First-principles data

Task: estimate the r²SCAN result for CuBS2 (space group I-42d).
Answer: Debye velocity v<sub>D</sub> 4.54 km/s, maximum sound velocity over all directions 7.73 km/s, slowest speed of sound in any crystal direction 3.33 km/s, polycrystalline acoustic impedance 29.7 MRayl and κ<sub>min</sub> (Cahill, 300 K) 1.20 W/m·K

Q: What does r²SCAN+rVV10 give for CaCN<sub>2</sub>(11-20) grown on WSe<sub>2</sub>(0001)?
A: The work of interfacial separation is 0.335 J m⁻², the closest atomic contact across the interface is 3.19 Å and the interface dipole is -0.0651 eV.

Q: What does r²SCAN give for YCuAu4Ga2 (space group R-3m)?
A: The unscreened plasma energy of the conduction electrons is 5.97 eV, the smallest principal value of unscreened ħω_p is 4.09 eV, the energy of the lowest plasmon mode is 12.42 eV, the LSPR quality factor −ε′/ε″ (λ = 633 nm) is 1.2, the solar absorptance at zero transmittance is 29 % and the VLT (10 nm film) is 33 %.

Task: estimate the r²SCAN result for MnNi<sub>3</sub>Ga (space group C2/c).
Answer: abs(C<sub>Q</sub>) for Ga 1.17 MHz and highest Ga NQR frequency 0.601 MHz

Task: estimate the r²SCAN result for a (001)-oriented TaCoB surface (space group Pnma).
Answer: surface energy γ 3.38 J m⁻²

Q: What does HISS give for ScZrZn (space group P4/nmm) (cell parameters taken from ScZrAl)?
A: The near-Fermi-level density of states (DOS, window half-width ≈ 0.2 eV) is 0.493 states/eV per atom.

Q: What does r²SCAN give for LaTaAsO (space group P4/nmm)?
A: The plasma frequency is 3.09 eV, the root mean square (RMS) electron velocity on the Fermi surface is 3.92 ×10⁵ m/s, the λ × ρ<sub>0</sub> is 28.3 ×10⁻¹⁶ Ω m², the lowest free-carrier plasma energy is 0.72 eV, the largest principal value of ω<sub>p</sub> is 3.75 eV and the best-axis ρλ is 20.1 ×10⁻¹⁶ Ω m².

Task: estimate the r²SCAN + SOC result for Ti<sub>2</sub>CrB<sub>6</sub> (space group P6/mmm).
Answer: magnetization due to electron spin 0.32 T

Task: estimate the r²SCAN result for Gd<sub>2</sub>MgCo<sub>2</sub> (space group Cmmm).
Answer: K<sub>0</sub> 54 GPa

Experiment gives unstrained ZnTe (F-43m) an electron mass of 0.12 m_e (weighted average over directions).
Task: estimate the LDA result for wurtzite ZnTe (-2.4% equibiaxial strain in (10-10), other strain components zero) (remark: doubtful: the result may owe much to the strain of another method's geometry).
Answer: CBM effective mass 0.08 m0

Q: What does r²SCAN give for MoPt<sub>2</sub>Si<sub>3</sub> (space group Pmc2<sub>1</sub>)?
A: The G is 103 GPa and the elastic modulus is 265 GPa.

Task: estimate the r²SCAN result for Y<sub>6</sub>GeSe<sub>3</sub>S<sub>2</sub> (space group C2/m).
Answer: E<sub>f</sub> -2.01 eV per atom